We ran DFT-r2SCAN on the Sc-Mg-Bi compound Sc₄Mg₃Bi [C2/m] and found that its convex hull distance ΔE_hull is 69 meV per atom, its cohesive energy of the solid is 3.14 eV atom⁻¹, its electronic density of states at the Fermi level N(EF) is 0.78 per eV per atom, its unrenormalized Sommerfeld coefficient γ0 is 14.64 mJ/(mol K²), its volumetric mass density is 4.09 g/cm^3 and its spin-orbit-corrected formation energy per atom is -0.188 eV atom⁻¹.

We ran DFT-r2SCAN on boron nitride (BN) [F4̄3m] and found that its molar heat capacity at constant volume at 50 K is 0.0 J/(mol K), its molar heat capacity at constant volume at 100 K is 0.8 J/(mol K), its molar heat capacity at constant volume at 200 K is 6.6 J/(mol K), its molar heat capacity at constant volume at 298 K is 15.8 J/(mol K), its molar heat capacity at constant volume at 600 K is 35.2 J/(mol K) and its molar heat capacity at constant volume at 1000 K is 43.8 J/(mol K). Experimentally, it has a heat capacity of 15.6 J/(mol K) (cubic).

We ran PET-OMAD-S (machine-learned potential) on Pt4In7Sn [P-43m] and found that its isotropically averaged linear thermal expansion coefficient (TEC) at 300 K is 12.81 ppm/°C, its Grüneisen parameter at 300 K is 2.019, its molar heat capacity at constant pressure and 300 K is 298.4 J/(mol K) and its S_298.15 is 516.5 J/(mol K).

When ZnBiP14 [Pnma] is calculated with DFT-r2SCAN, the cohesive energy of the solid is 3.23 eV atom⁻¹, the electronic density of states at the Fermi level N(EF) is 0.23 per eV per atom, the unrenormalized Sommerfeld coefficient γ0 is 8.6 mJ/(mol K²), the volumetric mass density is 3.46 g/cm^3 and the spin-orbit-corrected formation energy per atom is -0.029 eV atom⁻¹.